Calculated properties

| compound | space group | method | result |
|---|---|---|---|
| AgMn7O12 | Im-3 | r²SCAN+U | shear modulus 75.2 GPa; tensile modulus 201 GPa; Poisson's ratio (μ) 0.34; crystal density 5.73 g/cm³; bulk modulus under hydrostatic loading 204 GPa; universal anisotropy index A^U 0.03 |
| CrO4Ti | P21/c | r²SCAN+U | minimum Cr–O interatomic distance 1.89 Å; minimum Ti–O interatomic distance 1.94 Å |